Calculated properties

At the r2SCAN meta-GGA level, the (010) face of Li₂Ta₃N₅ in C2/m shows a surface energy γ of 1.2 J/m^2.
At the r2SCAN meta-GGA level, the (0001) face of ScHfZr₃C₄Sb in P6₃mc shows a surface energy γ of 1.2 J/m^2.
According to r2SCAN meta-GGA, the (203̄) face of Mg₂Ni₅B₄ in C2/m (no spin) (remark: perhaps lowered by a distortion) has a surface energy γ of 1.5 J/m^2.
At the r2SCAN meta-GGA level, the (010) face of YCrRu in Imma shows a surface energy γ of 1.7 J/m^2.
According to r2SCAN meta-GGA, the (0001) surface of CaHg2 in P6/mmm has a surface energy γ of 0.7 J/m^2.
At the r2SCAN meta-GGA level, the (001) face of silver pyrosulfate in P1̄ (terminated by a half-occupied layer of O, with a half-occupied layer of O and S beneath) shows a surface energy γ of 0.2 J/m^2.
According to PBEsol+D3(BJ), the (100) surface of Zn2AlNO2 in Cmc21 (9.5 Å film) (remark: doubtful: it includes the strain energy of another functional's geometry) has a surface energy γ of 1.4 J/m^2.
According to r2SCAN meta-GGA, the (001) face of strontium yttrium tantalate in I4/m has a surface energy γ of 1.2 J/m^2.